Simulation summary

| compound | symmetry | method | result | observed |
|---|---|---|---|---|
| C12H16K2MgN12O16 | C2/m | r²SCAN+rVV10 shifted to the HSE06 gap | RI (λ = 589 nm, ⊥ ab plane) 1.47; refractive index for 589 nm light polarised parallel to the b-axis 1.78; index of refraction along a at a wavelength of 589 nm 1.81 | - |
| lepidocrocite (FeO2H) | Cmcm | r²SCAN+U shifted to the HSE06 gap | index of refraction along a at a wavelength of 589 nm 2.12; refractive index for 589 nm light polarised parallel to the b-axis 2.09; RI at 589 nm (along c) 2.43 | refractive index 2.2 (lepidocrocite (γ), at 589 nm, single value) |
| trigonal Rb3Mn2PdCl9 | P-3m1 | r²SCAN+U+rVV10 shifted to the HSE06 gap | refractive index at 589 nm (E ⊥ c) 2.16; RI at 589 nm (along c) 2.09 | - |
| alpha-B6O | - | r²SCAN shifted to the HSE06 gap | refractive index at 589 nm (E ⊥ c) 2.39; RI at 589 nm (along c) 2.51 | - |
| tetragonal Sm2Bi2Ti3O12 | I4/mmm | r²SCAN shifted to the HSE06 gap | refractive index at 589 nm (E ⊥ c) 2.36; RI at 589 nm (along c) 2.33 | - |
| C34H30O8 | P-1 | r²SCAN+rVV10 shifted to the HSE06 gap | index of refraction at 589 nm for light polarized 4° from the c-axis 1.52; refractive index n for 589 nm light polarised nearly perpendicular to (010) 1.88; n(589 nm) at 22° from the a axis 2.58 | - |
| monoclinic CuS2Br | P2_1/c | r²SCAN+rVV10 shifted to the HSE06 gap | RI (λ = 589 nm, ⊥ ab plane) 2.58; refractive index for 589 nm light polarised parallel to the b-axis 3.55; index of refraction along a at a wavelength of 589 nm 4.35 | - |
| monoclinic C14H10ClN3Pt | C2/c | r²SCAN+rVV10 shifted to the HSE06 gap | index of refraction at 589 nm for light polarized 39° from the c-axis 1.66; refractive index for 589 nm light polarised parallel to the b-axis 2.29; n(589 nm) at 29° from the a axis 2.69 | - |
| C4H4O4 | P21/c | r²SCAN+rVV10 shifted to the HSE06 gap | index of refraction at 589 nm for light polarized 32° from the c-axis 1.45; refractive index for 589 nm light polarised parallel to the b-axis 1.71; n(589 nm) at 57° from the a axis 2.00 | - |
| monoclinic KPI4 | C2 | r²SCAN+rVV10 shifted to the HSE06 gap | refractive index for 589 nm light polarised parallel to the b-axis 2.23; n(589 nm) at 28° from the a axis 2.46; index of refraction at 589 nm for light polarized 41° from the c-axis 3.14 | - |
| triclinic RbCoMnCl6 | P1 | r²SCAN+U+rVV10 shifted to the HSE06 gap | index of refraction at 589 nm for light polarized 43° from the c-axis 1.73; index of refraction at 589 nm for light polarized 47° from the c-axis 2.01; refractive index at 589 nm for light polarized at 28° to b 2.41 | - |
| monoclinic C7H13NO4 | Pc | r²SCAN+rVV10 shifted to the HSE06 gap | n(589 nm) at 44° from the a axis 1.57; refractive index for 589 nm light polarised parallel to the b-axis 1.59; index of refraction at 589 nm for light polarized 16° from the c-axis 1.66 | - |
| monoclinic K2SrHgF8 | P2/m | r²SCAN shifted to the HSE06 gap | refractive index for 589 nm light polarised parallel to the b-axis 1.38; n(589 nm) at 29° from the a axis 1.43; index of refraction at 589 nm for light polarized 35° from the c-axis 2.16 | - |
| Na3PtF7 | Cm | r²SCAN shifted to the HSE06 gap | RI (589 nm, ⊥ bc plane) 1.49; RI at 589 nm (along c) 1.54; refractive index for 589 nm light polarised parallel to the b-axis 1.56 | - |
| monoclinic RbCaCoBr5 | C2/c | r²SCAN+U+rVV10 shifted to the HSE06 gap | n(589 nm) at 11° from the a axis 1.74; refractive index for 589 nm light polarised parallel to the b-axis 1.76; index of refraction at 589 nm for light polarized 12° from the c-axis 1.77 | - |
| orthorhombic InOAt | Pmmn | r²SCAN shifted to the HSE06 gap + SOC | index of refraction along a at a wavelength of 589 nm 2.97; refractive index for 589 nm light polarised parallel to the b-axis 2.19; RI at 589 nm (along c) 2.90 | - |
| rhombohedral Sr3V2S8 | R-3m | r²SCAN shifted to the HSE06 gap | refractive index at 589 nm (E ⊥ c) 3.60; RI at 589 nm (along c) 3.06 | - |
| monoclinic RbSrNbSe4 | P2_1/m | r²SCAN+rVV10 shifted to the HSE06 gap | RI (λ = 589 nm, ⊥ ab plane) 2.51; index of refraction along a at a wavelength of 589 nm 2.62; refractive index for 589 nm light polarised parallel to the b-axis 2.65 | - |
| tetragonal TlAcNb2O7 | P4/mmm | r²SCAN shifted to the HSE06 gap | refractive index at 589 nm (E ⊥ c) 2.16; RI at 589 nm (along c) 2.21 | - |
| monoclinic LiBeInBr4 | P2_1/m | r²SCAN+rVV10 shifted to the HSE06 gap | n(589 nm) at 7° from the a axis 2.03; refractive index for 589 nm light polarised parallel to the b-axis 2.04; n(589 nm) nearly ⊥ ab 2.10 | - |
| BaCuScTeS2 | Cmcm | r²SCAN+rVV10 shifted to the HSE06 gap | index of refraction along a at a wavelength of 589 nm 3.02; refractive index for 589 nm light polarised parallel to the b-axis 2.88; RI at 589 nm (along c) 3.50 | - |
| Ba2ZnV2O8 | P21/c | r²SCAN shifted to the HSE06 gap | RI at 589 nm (along c) 1.96; refractive index for 589 nm light polarised parallel to the b-axis 1.99; index of refraction along a at a wavelength of 589 nm 1.99 | - |
| triclinic C13H10N2O3 | P-1 | r²SCAN+rVV10 shifted to the HSE06 gap | refractive index at 589 nm for light polarized at 24° to b 1.66; n(589 nm) at 15° from the a axis 1.96; index of refraction at 589 nm for light polarized 36° from the c-axis 2.29 | - |
| Li2EuGeSe3S | Cm | r²SCAN shifted to the HSE06 gap | index of refraction at 589 nm for light polarized 25° from the c-axis 2.48; n(589 nm) at 64° from the a axis 2.52; refractive index for 589 nm light polarised parallel to the b-axis 2.57 | - |
| orthorhombic K2PdSe2 | Immm | r²SCAN+rVV10 shifted to the HSE06 gap | index of refraction along a at a wavelength of 589 nm 3.29; refractive index for 589 nm light polarised parallel to the b-axis 2.80; RI at 589 nm (along c) 2.06 | - |
| Mo2(PO4)3 | P-1 | r²SCAN+U shifted to the HSE06 gap | refractive index at 589 nm for light polarized at 60° to b 1.97; n(589 nm) at 52° from the a axis 2.04; index of refraction at 589 nm for light polarized 30° from the c-axis 2.12 | - |
| monoclinic K2BiPuSe4 | P2/m | r²SCAN+rVV10 shifted to the HSE06 gap | n(589 nm) nearly ⊥ ab 2.48; n(589 nm) at 6° from the a axis 2.73; refractive index for 589 nm light polarised parallel to the b-axis 2.92 | - |
| monoclinic MgNi2(PO4)2 | C2/c | r²SCAN+U shifted to the HSE06 gap | refractive index at 589 nm nearly normal to the bc plane 1.72; refractive index at 589 nm for light polarized at 3° to b 1.73; index of refraction at 589 nm for light polarized 6° from the c-axis 1.73 | - |
| tetragonal LiMgGaF6 | P4_2nm | r²SCAN shifted to the HSE06 gap | refractive index at 589 nm (E ⊥ c) 1.41; RI at 589 nm (along c) 1.43 | - |
| orthorhombic NH4FeMo2O8 | Pnma | r²SCAN+U shifted to the HSE06 gap | index of refraction along a at a wavelength of 589 nm 2.07; refractive index for 589 nm light polarised parallel to the b-axis 2.05; RI at 589 nm (along c) 2.07 | - |
| triclinic C6H13N3O11P2Zn2 | P-1 | r²SCAN+rVV10 shifted to the HSE06 gap | index of refraction at 589 nm for light polarized 46° from the c-axis 1.59; refractive index at 589 nm for light polarized at 25° to b 1.64; n(589 nm) at 39° from the a axis 1.68 | - |
| tetragonal Sr3GeO5 | P4/ncc | r²SCAN shifted to the HSE06 gap | refractive index at 589 nm (E ⊥ c) 1.80; RI at 589 nm (along c) 1.82 | - |